Computed values

We ran r2SCAN meta-GGA on ScZr₃Al₈ (space group R3m, rhombohedral) and found that its magnetisation μ0M is 0.019 T and its DOS spin polarization at EF is 23 %. When Cs₂CuFe₃F₁₂ (space group P1̄, triclinic) is calculated with r²SCAN+U, the magnetisation μ0M is 0.12 T. When Li₄CrO(PO₄)₂ (space group P1̄, triclinic) is calculated with r²SCAN+U, the magnetisation μ0M is 0.14 T. When CeRhH (space group Cmc21) is calculated with r2SCAN meta-GGA, the magnetisation μ0M is 0.18 T. When Sc₃CoRh₂ (space group P4/mmm, tetragonal) is calculated with r2SCAN meta-GGA, the magnetisation μ0M is 0.046 T and the DOS spin polarization at EF is 31 %. Experiment gives Mn3GeN (I4/mcm) a saturation moment per atom of 0.158 μB (T4 tetragonal, approximate, extrapolated to 0 K and infinite field). We ran r2SCAN meta-GGA on Mn₃GeN (space group I4/mcm, tetragonal) and found that its magnetisation μ0M is 0.60 T and its DOS spin polarization at EF is -24 %. We ran r²SCAN+U+rVV10 on C₁₀H₂₂CoN₄O₁₆P₄ (space group P1̄, triclinic) and found that its magnetisation μ0M is 0.068 T. When CaY₂Pd (space group Cmcm, orthorhombic) is calculated with r2SCAN meta-GGA, the magnetisation μ0M is 0.13 T and the DOS spin polarization at EF is 10 %. When BaCuBe2F8 (space group C2/m) is calculated with r²SCAN+U, the magnetisation μ0M is 0.073 T. We ran r²SCAN+U+rVV10 on CuPuBr5 (space group C2/c) and found that its magnetisation μ0M is 0.20 T. When ScZr₂Co₃ (space group P4/mmm, tetragonal) is calculated with r2SCAN meta-GGA, the magnetisation μ0M is 0.27 T and the DOS spin polarization at EF is 54 %. When EuTiF6 (space group Fm-3m) is calculated with r2SCAN meta-GGA, the magnetisation μ0M is 0.53 T. We ran r²SCAN+rVV10 on TlUSe₂F (space group P2₁/m, monoclinic) and found that its magnetisation μ0M is 0.17 T. When HfNi₅ (space group P6/mmm, hexagonal) is calculated with r2SCAN meta-GGA, the magnetisation μ0M is 0.25 T and the DOS spin polarization at EF is -52 %. We ran r2SCAN meta-GGA on U₂VS₆ (space group P2₁/c, monoclinic) and found that its magnetisation μ0M is 0.32 T and its DOS spin polarization at EF is 100 %. We ran r2SCAN meta-GGA on Sc₃Hf₂ (space group C2/c, monoclinic) and found that its magnetisation μ0M is 0.054 T and its DOS spin polarization at EF is -18 %. When K₂Cu₃CdF₁₂ (space group R3̄m, rhombohedral) is calculated with r2SCAN meta-GGA, the magnetisation μ0M is 0.065 T and the DOS spin polarization at EF is 51 %. We ran r2SCAN meta-GGA on MnCoSi₂ (space group P2₁, monoclinic) and found that its magnetisation μ0M is 0.54 T and its DOS spin polarization at EF is -68 %. We ran r2SCAN meta-GGA on Nb2FeCo9 (space group P4/mmm) and found that its magnetisation μ0M is 1.02 T and its DOS spin polarization at EF is -74 %. When Na₂NiPdF₈ (space group Cmmm, orthorhombic) is calculated with r²SCAN+U, the magnetisation μ0M is 0.15 T. When RbNa₂UBr₆ (space group R3, rhombohedral) is calculated with r²SCAN+U, the magnetisation μ0M is 0.099 T. We ran r2SCAN meta-GGA on HfTi2Te (space group Pnma) and found that its magnetisation μ0M is 0.003 T and its DOS spin polarization at EF is 0.0 %. We ran r2SCAN meta-GGA on Eu₃BN₃ (space group P4/mmm, tetragonal) and found that its magnetisation μ0M is 2.20 T and its DOS spin polarization at EF is 98 %. When La₈CoNi₂Rh (space group P2/m, monoclinic) is calculated with r2SCAN meta-GGA, the magnetisation μ0M is 0.013 T and the DOS spin polarization at EF is 12 %.